First-principles data

Compound, Space group, Functional, Result
Sr₂Pd₆As₃, P-62m, r2SCAN, Fermi-level DOS projected onto Sr 4d orbitals (per eV per Sr atom) 0.14; Fermi-level DOS projected onto Pd 4d orbitals (per eV per Pd atom) 0.19; Fermi-level DOS projected onto As 4s orbitals (per eV per As atom) 0.023; Fermi-level DOS projected onto As 4p orbitals (per eV per As atom) 0.24
Ta₁₅Ru, Pm-3m, r2SCAN, Fermi-level DOS projected onto Ta 5d orbitals (per eV per Ta atom) 0.98; Fermi-level DOS projected onto Ru 4d orbitals (per eV per Ru atom) 0.59
PdSe₂ (palladium diselenide), C2/m, r2SCAN, Fermi-level DOS projected onto Pd 4d orbitals (per eV per Pd atom) 0.46; Fermi-level DOS projected onto Se 4p orbitals (per eV per Se atom) 0.42
La3PdO, Pnma, r2SCAN, Fermi-level DOS projected onto La 5d orbitals (per eV per La atom) 0.89; Fermi-level DOS projected onto La 4f orbitals (per eV per La atom) 0.094; Fermi-level DOS projected onto Pd 4d orbitals (per eV per Pd atom) 0.18; Fermi-level DOS projected onto O 2p orbitals (per eV per O atom) 0.037
AsSe (arsenic monoselenide), P-3m1, r²SCAN+rVV10, Fermi-level DOS projected onto As 4s orbitals (per eV per As atom) 0.001; Fermi-level DOS projected onto As 4p orbitals (per eV per As atom) 0.013; Fermi-level DOS projected onto Se 4p orbitals (per eV per Se atom) 0.004
PdV₂Te₆, C2/m, r²SCAN+rVV10, Fermi-level DOS projected onto Pd 4d orbitals (per eV per Pd atom) 0.10; Fermi-level DOS projected onto V 3d orbitals (per eV per V atom) 0.55; Fermi-level DOS projected onto Te 5s orbitals (per eV per Te atom) 0.004; Fermi-level DOS projected onto Te 5p orbitals (per eV per Te atom) 0.19
BaNiAuP, P4/nmm, r2SCAN, Fermi-level DOS projected onto Ba 5d orbitals (per eV per Ba atom) 0.55; Fermi-level DOS projected onto Ni 3d orbitals (per eV per Ni atom) 0.83; Fermi-level DOS projected onto Au 5d orbitals (per eV per Au atom) 0.047; Fermi-level DOS projected onto P 3p orbitals (per eV per P atom) 0.50
Ti₄C₂As, Cmcm, r2SCAN, Fermi-level DOS projected onto Ti 3d orbitals (per eV per Ti atom) 0.58; Fermi-level DOS projected onto C 2p orbitals (per eV per C atom) 0.049; Fermi-level DOS projected onto As 4s orbitals (per eV per As atom) 0.003; Fermi-level DOS projected onto As 4p orbitals (per eV per As atom) 0.033
Sr₂Rh₃IrGe₄, P-4m2, r2SCAN, Fermi-level DOS projected onto Sr 4d orbitals (per eV per Sr atom) 0.20; Fermi-level DOS projected onto Rh 4d orbitals (per eV per Rh atom) 0.25; Fermi-level DOS projected onto Ir 5d orbitals (per eV per Ir atom) 0.24; Fermi-level DOS projected onto Ge 4s orbitals (per eV per Ge atom) 0.032; Fermi-level DOS projected onto Ge 4p orbitals (per eV per Ge atom) 0.19
MgAg3Ga7, P3m1, r2SCAN, Fermi-level DOS projected onto Ag 4d orbitals (per eV per Ag atom) 0.053; Fermi-level DOS projected onto Ga 4s orbitals (per eV per Ga atom) 0.094; Fermi-level DOS projected onto Ga 4p orbitals (per eV per Ga atom) 0.34
antiperovskite Co₃SnC, -, r2SCAN, Fermi-level DOS projected onto Co 3d orbitals (per eV per Co atom) 0.48; Fermi-level DOS projected onto Sn 5s orbitals (per eV per Sn atom) 0.016; Fermi-level DOS projected onto Sn 5p orbitals (per eV per Sn atom) 0.041; Fermi-level DOS projected onto C 2p orbitals (per eV per C atom) 0.12
La₅Sn₄, C2/m, r2SCAN, Fermi-level DOS projected onto La 5d orbitals (per eV per La atom) 0.79; Fermi-level DOS projected onto La 4f orbitals (per eV per La atom) 0.061; Fermi-level DOS projected onto Sn 5s orbitals (per eV per Sn atom) 0.008; Fermi-level DOS projected onto Sn 5p orbitals (per eV per Sn atom) 0.15